DFT results

tetragonal Ba$_{7}$Bi$_{3}$S$_{2}$ [I4/mmm] / r2SCAN / volume of the conventional unit cell: 1050 Å³ / number of formula units Z: 2
hexagonal NaIF$_{2}$ [P6$_{3}$/mmc] / PBEsol / unit cell volume (8 atoms): 166.5 Å³
trigonal Ti$_{2}$CuAl$_{9}$ [P-3m1] / r2SCAN / conventional cell volume: 184.1 Å³ / number of atoms in the cell: 12 / volume per atom: 15.34 Å³
Sc3Ga2N5 [I4/mmm] / PBEsol / volume of the unit cell: 212.3 Å³ / number of formula units Z: 2
Mo6PbS8 [R-3] / LDA / volume of the conventional unit cell (hexagonal axes): 804.3 Å³ / number of atoms in the cell: 45
triclinic In$_{2}$Ga$_{4}$P$_{2}$SbAs$_{3}$ [P1] / r2SCAN / unit-cell volume (Z = 1): 295.2 Å³
monoclinic ordered Sc$_{0.5}$In$_{0.5}$N [Cm] / MS1 / conventional cell volume: 243.5 Å³ / number of atoms in the cell: 16 / volume per atom: 15.22 Å³
trigonal Zn$_{3}$Se$_{2}$Te [P31m] / Stillinger-Weber (force field) / unit cell volume (Z = 2): 297.0 Å³